First-principles data

Q: What does r²SCAN+U+rVV10 give for Tl2CoCl2F2 (C2/m)?
A: The enthalpy of formation is -1.62 eV per atom.

Q: What does HSE06+D3 give for LiSrAl3N4 (strontium lithium nitridoaluminate) (P-1, No. 2)?
A: The enthalpy of formation is -1.38 eV per atom.

Q: What does r2SCAN meta-GGA give for AcTcO4Br (C2/m, No. 12)?
A: The enthalpy of formation is -2.27 eV per atom.

Q: What does r2SCAN meta-GGA give for Sr2Ru2Si2B (C2/m, No. 12)?
A: The enthalpy of formation is -0.59 eV per atom.

Task: estimate the DFT (PBEsol) result for rock-salt zinc sulfide (Fm-3m, No. 225).
Answer: enthalpy of formation -0.54 eV per atom
When ZnS (sphalerite, F-43m) is measured, the formation enthalpy is -205.98 kJ/mol, or -1.0674 eV/atom (298.15 K).

Q: What does r²SCAN+U give for Ni2ScRuO6 (R3, No. 146)?
A: The enthalpy of formation is -1.88 eV per atom.

Task: estimate the DFT (PBEsol) result for Mn5W (C2/m, No. 12).
Answer: enthalpy of formation 0.10 eV per atom

Task: estimate the r2SCAN meta-GGA result for ZnNiGaAl (P4mm, No. 99).
Answer: enthalpy of formation -0.17 eV per atom

Q: What does DFT (PBEsol) give for Rh2NbGa (I4/mmm)?
A: The enthalpy of formation is -0.64 eV per atom.

Task: estimate the r²SCAN+rVV10 result for Bi2TeS2 (R3m).
Answer: enthalpy of formation -0.38 eV per atom

Task: estimate the r²SCAN+rVV10 result for a random alloy of Sr1.5Ca1.5SiO (Pnma).
Answer: enthalpy of formation -1.58 eV per atom

Task: estimate the r2SCAN meta-GGA result for La4Ag3AuTe8 (P1, No. 1).
Answer: enthalpy of formation -1.22 eV per atom

Q: What does DFT-LDA give for kesterite ZnCu2GeSe4?
A: The enthalpy of formation is -0.34 eV per atom.

Task: estimate the r2SCAN meta-GGA result for Ca3MgO4 (Cmmm, No. 65).
Answer: enthalpy of formation -3.07 eV per atom

Task: estimate the r2SCAN meta-GGA result for LiEu2AlSi2 (Ibam, No. 72).
Answer: enthalpy of formation -0.54 eV per atom

Q: What does DFT (PBEsol) give for hexagonal iron germanide (P6/mmm, No. 191)?
A: The enthalpy of formation is -0.18 eV per atom.

Q: What does r²SCAN+rVV10 give for Fr2SnTeSe2 (C2/m)?
A: The enthalpy of formation is -0.99 eV per atom.

Task: estimate the r²SCAN+rVV10 result for Bi4SiSe7 (P-3m1, No. 164).
Answer: enthalpy of formation -0.33 eV per atom

Task: estimate the DFT-LDA result for NaCrSi2O6 (C2/c, No. 15).
Answer: enthalpy of formation -2.76 eV per atom

Task: estimate the r2SCAN meta-GGA result for Pd2Pt9Cu (P4/mmm, No. 123).
Answer: enthalpy of formation -0.07 eV per atom

Q: What does r2SCAN meta-GGA give for Si2BAs (I-42d, No. 122)?
A: The enthalpy of formation is -0.10 eV per atom.

Task: estimate the SevenNet-l3i5 (machine-learned potential) result for Mg2CdGeS4 (Cm, No. 8) (remark: doubtful: it includes the strain energy of another functional's geometry).
Answer: enthalpy of formation -0.85 eV per atom

Task: estimate the r2SCAN meta-GGA result for LaAgSbF (P4/nmm, No. 129).
Answer: enthalpy of formation -1.99 eV per atom

Task: estimate the r²SCAN+rVV10 result for BaPbOTe (C2/m, No. 12).
Answer: enthalpy of formation -1.69 eV per atom